| Formula | Symmetry | System | Theory | Remark | Result | observed |
|---|---|---|---|---|---|---|
| MoS2 with 30% WS2, doped with 10^20.7 cm⁻³ Nb, grown at 1100 °C with anion share 0.88 and 10^−4 bar of hydrogen, annealed at 675 °C | - | - | r²SCAN | hydrogen from H2 or its compound with the anion, whichever gives it the lower chemical potential; in holes, at the solubility limit | log₁₀(doping limit/cm⁻³) 20.89 | - |
| schreibersite (triiron phosphide) | - | transition: Curie | PBE force theorem, Monte Carlo | - | force-theorem Curie point 879 K | Curie temperature 693 K |
| zincblende aluminium arsenide | - | (110) biaxial strain, ε = -0.75% | GFN1-xTB (tight binding) | - | lowest ω_opt(Γ) (< 0 if imaginary) 341.7 cm^-1 | - |
| Mg2Zr3O8 | P6_3mc, No. 186 | - | MACE-MPA-0 (machine-learned potential) | - | C44 29.26 GPa; VRH Poisson's ratio 0.320 | - |
| ordered Sc0.5In0.25Al0.25N | R3m, No. 160 | - | DFT (PBEsol) | - | calculated smallest valence-to-conduction band gap at the same k-point 1.534 eV | - |
| NbSiC2 | P3m1 | - | DFT (PBEsol) | doubtful | phonon-limited basal-plane resistivity at 300 K 121.6 μΩ·cm; phonon-limited electrical resistivity ρ_c at 300 K 85.57 μΩ·cm; e-ph coupling constant 1.691; electron mean free path at 300 K 1.225 nm | - |
| Li3Mn4O8 | Cm | - | a learned potential, on a structure that the potential relaxed and DFT didn't | - | MLIP-relaxed volume (no DFT relaxation) 10.29 Å3/atom; formation energy from a machine-learning potential on its own relaxed structure without DFT relaxation -2.101 eV/atom; ΔE_MLIP vs. competing phases (MLIP-relaxed, not DFT-relaxed) 60 meV/atom | - |
| TiNbS6 | Pm | element: Ti | r²SCAN+U+V (U and V by linear response) | - | r2SCAN+U+V max. site moment 0.00 μ_B | - |